With DFT-PBE, we obtain for RbNi4Sn5 [P-6m2] a net moment per formula unit of 0.00 μB. With hybrid DFT (HSE06), we obtain for cubic Sr2TiRuO6 [Fm-3m] a magnetic moment per formula unit of 2.0 μB. With vdW-DF-cx, we obtain for trigonal SmAgS2 [P-3m1] (remark: 4f moments left out) a total magnetic moment of 0.00 μB/formula unit. Calculations on CaCdFeGaO5 [P212121] with DFT (r2SCAN) yield a net moment per formula unit of 0.00 μB. Calculations on trigonal DyAl2Ge2 [P-3m1] with DFT (r2SCAN) (remark: 4f moments left out) yield a net magnetisation per formula unit of 0.00 μ_B. With DFT (r2SCAN), we obtain for orthorhombic CuZn2GaS4 [P2221] a net magnetisation per formula unit of 0.00 μ_B. With DFT (r2SCAN), we obtain for orthorhombic SrEuTi2O6 [Cmmm] (remark: the magnetic order is undecided) a total spin moment of 6.97 μB/formula unit. Calculations on rhombohedral Tl2Zn3F8 [R-3m] with r2SCAN+rVV10 yield a total magnetic moment of 0.00 μB per formula unit.